ScCuS2 (space group P3m1) by DFT (PBEsol) => lowest optical phonon at the zone centre (negative if imaginary) 107.5 cm⁻¹, mean electronic relative permittivity 11.07, long-wavelength refractive index (mean over directions) 3.327
CsDyMo2O8 (space group P2/c) by r2SCAN meta-GGA => shear modulus 15.7 GPa, Young's modulus 41.6 GPa, Poisson ratio 0.32, density 5.28 g/cm³, hydrostatic bulk modulus 36.4 GPa, universal anisotropy index 1.7